Computed values

Crystal  Space group  Case  Functional  Remark  Result
rhombohedral Ni5PdPt2  R3m  -  MS1  -  electronic density of states near the Fermi level (within about 0.4 eV) 0.648 states/eV per atom; spin polarisation of the electronic states near the Fermi level -42.80 %; largest on-site spin moment 1.049 μB
triclinic CsPuS2O8  P-1  -  r2SCAN  -  Pu-site μ_spin magnitude (incl. SOC) 4.30 μB; total spin magnetic moment with spin-orbit coupling 4.85 μB per formula unit
tetragonal NiYSrO4  I4mm  -  HSE06  -  theoretical energy band gap 0.0 eV
cubic Ga4Ni4NbTa3  P-43m  -  SevenNet-l3i5 (machine-learned potential)  -  G_VRH 22.35 GPa; VRH Young's modulus 64.27 GPa; Γ-point frequency of the computational cell's topmost phonon branch 255.9 1/cm; mixing energy relative to TaNiGa and NbNiGa in the F-43m structure -1.425 meV/atom; νH 0.438; vL (polycrystal) 4.461 km s⁻¹
Ruddlesden-Popper Sr2SnO4  I4/mmm  interstitial Sr, in the growth that favours it most  r2SCAN with HSE06 band edges  further charges may be stable  defect formation energy at mid-gap 2.39 eV
hexagonal AgBaP  P-6m2  -  r2SCAN+rVV10  -  B/G 1.67; P-wave velocity VP 4.22 km s⁻¹; transverse speed of sound 2.43 km s⁻¹; average sound speed v_avg 2.70 km s⁻¹; θ_Debye 272 K; minimum phonon thermal conductivity 0.58 W/(m·K)
La4Si2Sb  I-42d  -  r2SCAN  -  interband ε2 at 3 eV 13; interband ε2 at 5 eV 8.5
monoclinic RhNiLi4O6  C2  -  r2SCAN+U  -  enthalpy of formation -1.6 eV/atom
marcasite-type NiSb2(101) on top of β-TeO3(12-32)  -  -  r2SCAN+rVV10  -  minimum atom–atom distance between film and substrate 1.93 angstrom; interfacial dipole energy -1.39 eV
tetragonal MgCa4Sr  P4/mmm  -  r2SCAN  -  shear modulus 10.3 GPa; Young's modulus of elasticity 26.1 GPa; lateral contraction ratio ν 0.26; ρ 1.82 g/cc; modulus of hydrostatic compression 18.5 GPa; universal anisotropy factor AU 1.8
Hf2Co17  R-3m  -  r2SCAN  -  ρ 9.96 g/cc; cohesion energy 4.95 eV/atom; total density of states (TDOS) at EF 0.68 per eV per atom
monoclinic C5H5CuIN3O  C2/c  -  r2SCAN+rVV10  -  mean Bader atomic volume of copper 14.0 Å³; mean Bader atomic volume of carbon 8.7 Å³; mean Bader atomic volume of oxygen 18.7 Å³; mean Bader atomic volume of nitrogen 15.9 Å³; mean Bader atomic volume of hydrogen 4.8 Å³; mean Bader atomic volume of iodine 41.7 Å³
monoclinic HgAg2GeTe3S  Cm  -  r2SCAN+rVV10  -  first-neighbor distance r(Ge–S) 2.22 angstrom; first-neighbor distance r(Ag–S) 2.48 angstrom; first-neighbor distance r(Ge–Te) 2.61 angstrom; first-neighbor distance r(Hg–Te) 2.80 angstrom
YTa3O9  Pnma  -  r2SCAN  -  mean Bader atomic volume of yttrium 12.3 Å³; mean Bader atomic volume of tantalum 8.9 Å³; mean Bader atomic volume of oxygen 12.5 Å³
monoclinic Pa2AlMnO8  C2/m  -  r2SCAN  -  electron effective mass along b 0.93 m_0; electron effective mass along [100] 8.7 m_0
monoclinic PdAgTlBr5  C2/c  -  r2SCAN+rVV10  -  mean atomic volume 30 Å³ per atom